Calculated properties

1. InAl3As2Sb2 in R3m, no. 160, biaxially strained by -3% in the (0001) plane: DFT (r2SCAN) (remark: without LO-TO splitting) highest optical phonon frequency at Γ 378 1/cm
2. GeSiTe glass (atomic ratio Ge:Si:Te = 42:22:36): r2SCAN+rVV10 (remark: a learned potential made the glass; this method failed its lab check; its conductivities tend to be low) harmonic Allen-Feldman heat conductivity at 300 K 0.181 W/m-K, thermal diffusivity α at 300 K 0.132 mm²/s
3. Au2GeP2 in C2/m, no. 12: DFT (r2SCAN) ρλ figure of merit along the worst transport axis 38.9 ×10⁻¹⁶ Ω m²
4. SrSc2Te4 in Pnma, no. 62: r2SCAN+rVV10 electron DOS effective mass 0.73 m0, CB effective density of states at 300 K 1.6e+19 cm^-3, spacing of the two lowest CBs 0.13 eV, hole effective mass mh* 0.45 m0, density of states effective mass of holes 0.68 m0, effective density of states in the valence band at 300 K 1.4e+19 cm^-3
5. BaPd2SnBi in P21/m, no. 11: r2SCAN+rVV10 imaginary dielectric function ε2 (interband only) at 0.5 eV 53, imaginary dielectric function ε2 (interband only) at 0.75 eV 38, imaginary dielectric function ε2 (interband only) at 1 eV 31, imaginary dielectric function ε2 (interband only) at 1.25 eV 26, imaginary dielectric function ε2 (interband only) at 1.5 eV 19, imaginary dielectric function ε2 (interband only) at 2 eV 12
6. Y3Co2Pt in P4/mmm, no. 123: DFT (r2SCAN) shear modulus 50.2 GPa, modulus of elasticity in tension 127 GPa, Poisson's ratio (μ) 0.26, mass density 8.00 g/cc, modulus of hydrostatic compression 89.6 GPa, A^U 0.05
7. Mn2Fe5Pd3 in P2/m, no. 10: TM (remark: doubtful) volume per atom 12.5 Å3/atom
8. NbRuTe2 in P21/c, no. 14: r2SCAN+rVV10 plasma energy 1.75 eV, square root of the mean-square Fermi velocity 1.85 ×10⁵ m/s, electrical resistivity times electron MFP 32.3 ×10⁻¹⁶ Ω m², minimum plasma energy ħω_p 1.27 eV, largest intraband plasma frequency 2.02 eV, ρ0λ along the best axis 25.7 ×10⁻¹⁶ Ω m²